Computed values

compound  space group  theory  electron band mass [m0]
C₁₂H₁₈Cd₂Cl₄N₆S₂  P1̄  r²SCAN+D3(BJ)  2.64
C₁₀H₁₂Br₂O₂  P1̄  r²SCAN+rVV10  2.10
Ba₃O₂Br₂  C2/m  r²SCAN+rVV10  0.91
Y2CoPtO6  P21/c  r²SCAN+U  2.50